Simulation summary

Sn₅Mn₃La₂ in Ibam, No. 72 was studied in r2SCAN, where its nearest neighbours (Mn–Sn) equals 2.64 Å and its nearest neighbours (La–Sn) equals 3.29 Å.
Within r2SCAN+rVV10, ScPdAcTe₃ in P2₁/m, No. 11 is found to have a nearest neighbours (Pd–Te) of 2.70 Å, a nearest neighbours (Sc–Te) of 2.81 Å and a nearest neighbours (Ac–Te) of 3.29 Å.
Within r2SCAN, InPtPu in P6̄2m, No. 189 is found to have a nearest neighbours (Pt–In) of 2.78 Å and a nearest neighbours (Pu–Pt) of 3.05 Å.
Within r2SCAN, Zr4TiCu in P4/mmm is found to have a nearest neighbours (Zr–Cu) of 2.85 Å and a nearest neighbours (Zr–Ti) of 3.04 Å.
PaFrCl₆ in R3̄m, No. 166 was studied in r2SCAN+rVV10, where its nearest neighbours (Pa–Cl) equals 2.55 Å and its nearest neighbours (Fr–Cl) equals 3.94 Å.
Within r2SCAN+rVV10, C₁₅H₈N₂OS in P2₁, No. 4 is found to have a nearest neighbours (C–H) of 1.08 Å, a nearest neighbours (C–N) of 1.16 Å, a nearest neighbours (C–O) of 1.23 Å, a nearest neighbours (C–C) of 1.38 Å and a nearest neighbours (C–S) of 1.72 Å.
SrPd2Si in Pmmn was studied in r2SCAN, where its nearest neighbours (Pd–Si) equals 2.49 Å and its nearest neighbours (Sr–Pd) equals 3.18 Å.
PbCsBO₃ in P2₁3, No. 198 was studied in r2SCAN, where its nearest neighbours (B–O) equals 1.38 Å, its nearest neighbours (Pb–O) equals 2.24 Å and its nearest neighbours (Cs–O) equals 3.01 Å.